Computed values

formula & symmetry & case & functional & remark & result & lab value \\
\hline
amorphous SiYOxNy (Si:Y = 94:6, O:N = 63:37) & - & - & a learned potential & - & density 2.789 g/cm³; number density 78.319 atoms/nm³; mean coordination of the cations 4.119 & - \\
gold (100) (Fm-3m) on silver hexafluoroantimonate (100) (Ia-3), coincidence cell 3 & - & - & r2SCAN+rVV10 & this method failed a lab check: work of separation & work of separation 0.946 J/m² & - \\
Rb4AsCl & I41/amd & - & hybrid DFT (HSE06) & - & calculated band gap 0.54 eV & - \\
tantalum (110) (Im-3m) on KPrTe2 (10-14) (R-3m) & - & - & r2SCAN+rVV10 & - & shortest distance across 2.84 Å; interface dipole 1.50 eV & - \\
C5FeO5 & C2/c & external pressure of 2 GPa & HSE06+BSE & - & energy of the lowest bright exciton 2.608 eV & - \\
Y3Ge2Si (010) surface & Cmcm & - & DFT (r2SCAN) & on (010), next to Si and Y & energy of N2's fragments side by side in r2SCAN -2.35 eV & - \\
chalcopyrite MgSiN2 & - & -2.4% isotropic strain within the (001) plane & DFT-PBEsol & - & volume 10.5 Å³/atom & - \\
cubic GaV4S8 & - & - & optB86b-vdW & - & formation energy -1.02 eV/atom & - \\
La2Mg4NiPd & Amm2 & - & DFT (r2SCAN) & - & electrons per atom (filled shells, La 5d) 2.7; band centre from the Fermi level (filled shells, La 5d) -1.75 eV; electrons per atom (filled shells, La 4f) 0.2; band centre from the Fermi level (filled shells, La 4f) -1.28 eV; electrons per atom (filled shells, Ni 3d) 9.0; band centre from the Fermi level (filled shells, Ni 3d) -1.57 eV & - \\
Ba4YBi2TaO12 & R3 & - & hybrid DFT (HSE06) & - & calculated least direct gap 2.50 eV & - \\
W3Zr/a-ZrO2 stack & - & - & DFT (r2SCAN) & a learned potential made the glass & work function of the parted electrode 3.643 eV; unrelaxed work of separation 3.571 J/m² & - \\
Sr2HfAlO6 & Fm-3m & - & DFT (r2SCAN) & - & density 6.438 g/cm³; mean distance to the nearest neighbour 2.091 Å; lattice constant a 7.894 Å; mean distance from the Hf site to its 6 nearest neighbours 2.051 Å & - \\
NbVP & Pnma & - & DFT (r2SCAN) & - & superconducting temperature at other mu star (0.10) 5.0 K; superconducting temperature at other mu star (0.16) 2.0 K & - \\
Ge2AsS2 & C2/m & - & HSE06+SOC & - & undoped conductivity over relaxation time (best conducting, 300 K) 250 ×10¹⁸ per Ω m s; undoped conductivity over relaxation time (best conducting, 600 K) 250 ×10¹⁸ per Ω m s; undoped conductivity over relaxation time (best conducting, 900 K) 240 ×10¹⁸ per Ω m s; undoped conductivity over relaxation time (second, 300 K) 150 ×10¹⁸ per Ω m s; undoped conductivity over relaxation time (second, 600 K) 150 ×10¹⁸ per Ω m s; undoped conductivity over relaxation time (second, 900 K) 150 ×10¹⁸ per Ω m s & - \\
SrCu2InS4 & I-42m & - & DFT (r2SCAN) & - & interband ε2 (0.5 eV) 6.6; interband ε2 (0.75 eV) 2.0; interband ε2 (1 eV) 0.70; interband ε2 (1.25 eV) 0.42; interband ε2 (1.5 eV) 0.79; interband ε2 (2 eV) 2.8 & - \\
Nb4Mo11B20 & Immm & - & DFT (r2SCAN) & - & unscreened plasma energy of free electrons 5.37 eV; least unscreened plasma energy over polarisations 4.23 eV; plasmonic quality −ε1/ε2 at 633 nm 0.67; sunlight absorbed by an opaque piece 31 %; daylight through a 10 nm film 23 %; width of hyperbolic range 0.00 eV & - \\
S & P3221 & +1.2% shear strain between [1-100] and [11-20] & HSE06+BSE & - & binding energy of the lowest direct exciton 0.764 eV; energy of the lowest bright exciton 2.982 eV; refractive index at 589 nm with excitons 2.610 & unstrained S (Fddd): refractive index = 2.038 (native sulphur) \\
Mg6In5Sn & Immm & - & DFT (r2SCAN) & - & electrons per atom (filled shells, Sn 5p) 3.3; band centre from the Fermi level (filled shells, Sn 5p) -3.05 eV & - \\
Hf4PdAl & I422 & - & DFT (r2SCAN) & - & volume 19.8 Å³/atom & - \\
ordered Mg0.5Zn0.5Se & P3m1 & F dopant on a Se site, 1b position, fractional coordinates 1/3, 2/3, 0.13 & r2SCAN+rVV10 with HSE06 band edges & - & zero phonon line (hole capture at charge -1) 2.34 eV; relaxation energy (hole capture at charge -1) 1.07 eV; mean phonon energy (hole capture at charge -1) 24 meV; lower bound on the Huang Rhys factor (hole capture at charge -1) 44.3; classical barrier to nonradiative capture (hole capture at charge -1) 0.38 eV; emission peak if radiative (hole capture at charge -1) 1.27 eV & - \\
Tb2Sn2O7 & Fd-3m & T = 300 K & DFT (r2SCAN) & - & cubic forces at classical thermal displacements percent of harmonic 14; four phonon percent of heat carrying phonons scattering 13; tunnelling percent of conductivity 13 & - \\
Ti4VBi2 & I4/mcm & - & DFT (r2SCAN) & - & wavelength (dip in reflectance) 410 nm; reflectance (dip in reflectance) 50 % & - \\
FeNi2Ga & P4/mmm & - & mTASK & - & magnetic moment 0.96 μB/atom & FeNi2Ga (orthorhombic martensite): saturation moment per atom = 0.792 μB (5 K) \\
La7Pt5 & C2/m & - & DFT (r2SCAN) & - & unscreened plasma energy of free electrons 2.44 eV; least unscreened plasma energy over polarisations 2.27 eV; lowest plasmon 11.39 eV; plasmonic quality −ε1/ε2 at 633 nm 0.52; sunlight absorbed by an opaque piece 42 %; daylight through a 10 nm film 41 % & - \\
SrCu2Ag3 & P6/mmm & - & DFT (r2SCAN) & - & field gradient Vzz (Sr) 5.07 ×10²¹ V/m²; field gradient's asymmetry (Sr) 0.00; quadrupole coupling size (Sr) 37.4 MHz; highest NQR line (Sr) 6.23 MHz; field gradient Vzz (Cu) -3.58 ×10²¹ V/m²; field gradient's asymmetry (Cu) 0.00 & - \\
YAgSeS & P3m1 & +0.5% isotropic strain within the (0001) plane & DFT (r2SCAN) & without LO-TO splitting & highest zone-center phonon 323 cm-1 & - \\
YInPt2O7 & Imma & - & HISS & - & calculated band gap 4.61 eV & - \\
Zn2SiO4 & I-42m & holes in the valence band & r2SCAN+SOC & - & Seebeck coefficient at 900 K (doping 1e+18 per cm³) 811 μV/K; Seebeck coefficient at 900 K (doping 1e+19 per cm³) 613 μV/K; Seebeck coefficient at 900 K (doping 1e+20 per cm³) 416 μV/K; Seebeck coefficient at 900 K (doping 1e+21 per cm³) 228 μV/K & - \\
orthorhombic CaGeO3 perovskite & - & As dopant on an O site (5-fold site), 1/24 substitution & hybrid DFT (HSE06) & - & calculated widest gap near the Fermi level 1.964 eV; calculated gap between filled and empty levels 1.964 eV; net spin moment of the cell 1 μB; largest spin moment on one atom 0.380 μB & - \\
NaCuTiS3 & Pnma & N dopant on a S site, growth environment most conducive to this defect, lattice site 4c (0.09, 0.25, 0.57) & r2SCAN with HSE06 band edges & - & formation energy with Fermi level at valence band top (charge +1) 2.08 eV; formation energy with Fermi level at valence band top (charge 0) 1.71 eV; formation energy with Fermi level at valence band top (charge -1) 1.78 eV & - \\
Sc4NiGe8 & Pmm2 & - & DFT (r2SCAN) & - & permittivity at 633 nm (ε1) 0.13; permittivity at 633 nm (ε2) 22 & - \\
HoPd2Ge2 (103) surface & I4/mmm & Pd-terminated, with Ge beneath & DFT (r2SCAN) & - & work function 4.25 eV & - \\